Computed values

CsAgCrF6 (space group #74)
functional: a test of r2SCAN+rVV10's magnetic order (no splitting calculated)
average altermagnetic splitting ⟨ΔE⟩ from HSE06: 0.000 eV

Mn4CrSe5 (space group #20)
functional: a test of r2SCAN's magnetic order (no splitting calculated)
average altermagnetic splitting ⟨ΔE⟩ from HSE06: 0.000 eV

Ca2FeO3Cl (space group P4/nmm)
functional: a test of r2SCAN+U's magnetic order (no splitting calculated)
average altermagnetic splitting ⟨ΔE⟩ from HSE06: 0.000 eV

CrThSe3 (space group #62)
functional: a test of r2SCAN's magnetic order (no splitting calculated)
average altermagnetic splitting ⟨ΔE⟩ from HSE06: 0.000 eV

RbMn2P2H (space group #12)
functional: a test of r2SCAN's magnetic order (no splitting calculated)
average altermagnetic splitting ⟨ΔE⟩ from HSE06: 0.000 eV

Fe2VS4 (space group #9)
functional: a test of r2SCAN+rVV10's magnetic order (no splitting calculated)
average altermagnetic splitting ⟨ΔE⟩ from HSE06: 0.000 eV

Li2MnOS (space group #24)
functional: a test of r2SCAN's magnetic order (no splitting calculated)
average altermagnetic splitting ⟨ΔE⟩ from HSE06: 0.000 eV

Gd2NiRuO6 (space group P21/c)
functional: a study of an altermagnet's splitting in HSE06 (with r2SCAN+U's k-mesh correction)
average altermagnetic splitting ⟨ΔE⟩ from HSE06: 0.046 eV

Ti2BrCl3 (space group Ima2)
functional: a study of an altermagnet's splitting in HSE06 (with r2SCAN+U+rVV10's k-mesh correction)
average altermagnetic splitting ⟨ΔE⟩ from HSE06: 0.026 eV